DFT results

r2SCAN run on Ge2 Ir3 P2 [No. 14] finished: zz component of the Ge electric-field-gradient tensor in its principal axis system = 13.6 ×10²¹ V/m², EFG asymmetry parameter η at the Ge site = 0.73, absolute value of the nuclear quadrupole coupling constant of germanium = 64.3 MHz, highest pure quadrupole resonance frequency of germanium = 10.2 MHz, zz component of the P electric-field-gradient tensor in its principal axis system = 6.72 ×10²¹ V/m², EFG asymmetry parameter η at the P site = 0.42
r2SCAN run on K2 Li2 S1 Se1 [No. 99] finished: zz component of the S electric-field-gradient tensor in its principal axis system = 0.036 ×10²¹ V/m², EFG asymmetry parameter η at the S site = 0.00, absolute value of the nuclear quadrupole coupling constant of sulfur = 0.060 MHz, highest pure quadrupole resonance frequency of sulfur = 0.030 MHz
r2SCAN run on Fr1 N1 O2 [No. 152] finished: zz component of the O electric-field-gradient tensor in its principal axis system = -19.8 ×10²¹ V/m², EFG asymmetry parameter η at the O site = 0.52, absolute value of the nuclear quadrupole coupling constant of oxygen = 12.2 MHz, highest pure quadrupole resonance frequency of oxygen = 3.51 MHz
r2SCAN run on F2 O2 Sr2 [No. 12] finished: zz component of the Sr electric-field-gradient tensor in its principal axis system = 3.38 ×10²¹ V/m², EFG asymmetry parameter η at the Sr site = 0.39, absolute value of the nuclear quadrupole coupling constant of strontium = 24.9 MHz, highest pure quadrupole resonance frequency of strontium = 4.10 MHz, zz component of the O electric-field-gradient tensor in its principal axis system = 30.2 ×10²¹ V/m², EFG asymmetry parameter η at the O site = 0.07
r2SCAN run on Ag4Zn [C2/m] finished: zz component of the Zn electric-field-gradient tensor in its principal axis system = -1.22 ×10²¹ V/m², EFG asymmetry parameter η at the Zn site = 0.69, absolute value of the nuclear quadrupole coupling constant of zinc = 3.60 MHz, highest pure quadrupole resonance frequency of zinc = 1.00 MHz
r2SCAN run on Cu1 Fe1 Ni1 [No. 129] finished: zz component of the Cu electric-field-gradient tensor in its principal axis system = -0.21 ×10²¹ V/m², EFG asymmetry parameter η at the Cu site = 0.00, absolute value of the nuclear quadrupole coupling constant of copper = 1.11 MHz, highest pure quadrupole resonance frequency of copper = 0.556 MHz
r2SCAN run on Ag1 Pd1 Ti1 Zr1 [No. 99] finished: zz component of the Ag electric-field-gradient tensor in its principal axis system = -6.57 ×10²¹ V/m², EFG asymmetry parameter η at the Ag site = 0.00
r2SCAN run on In1 O1 Sr1 Y2 [No. 123] finished: zz component of the In electric-field-gradient tensor in its principal axis system = 3.19 ×10²¹ V/m², EFG asymmetry parameter η at the In site = 0.00, absolute value of the nuclear quadrupole coupling constant of indium = 59.6 MHz, highest pure quadrupole resonance frequency of indium = 9.93 MHz, zz component of the O electric-field-gradient tensor in its principal axis system = -1.66 ×10²¹ V/m², EFG asymmetry parameter η at the O site = 0.00
r2SCAN run on TaVMoRu [P4mm] finished: zz component of the Ru electric-field-gradient tensor in its principal axis system = -5.00 ×10²¹ V/m², EFG asymmetry parameter η at the Ru site = 0.00, absolute value of the nuclear quadrupole coupling constant of ruthenium = 55.6 MHz, highest pure quadrupole resonance frequency of ruthenium = 16.7 MHz
r2SCAN run on Cu2 S1 Se1 Te1 Zr1 [No. 12] finished: zz component of the Se electric-field-gradient tensor in its principal axis system = 11.1 ×10²¹ V/m², EFG asymmetry parameter η at the Se site = 0.51, zz component of the S electric-field-gradient tensor in its principal axis system = -5.32 ×10²¹ V/m², EFG asymmetry parameter η at the S site = 0.57, absolute value of the nuclear quadrupole coupling constant of sulfur = 8.93 MHz, highest pure quadrupole resonance frequency of sulfur = 4.70 MHz
r2SCAN run on Bi1 Nb1 O6 Sc1 [No. 102] finished: zz component of the Bi electric-field-gradient tensor in its principal axis system = 10.5 ×10²¹ V/m², EFG asymmetry parameter η at the Bi site = 0.81, absolute value of the nuclear quadrupole coupling constant of bismuth = 108 MHz, highest pure quadrupole resonance frequency of bismuth = 16.9 MHz, zz component of the Sc electric-field-gradient tensor in its principal axis system = 2.55 ×10²¹ V/m², EFG asymmetry parameter η at the Sc site = 0.36
r2SCAN run on Fe3Rh3Pd2 [Immm] finished: zz component of the Pd electric-field-gradient tensor in its principal axis system = 2.84 ×10²¹ V/m², EFG asymmetry parameter η at the Pd site = 0.01, absolute value of the nuclear quadrupole coupling constant of palladium = 45.2 MHz, highest pure quadrupole resonance frequency of palladium = 13.6 MHz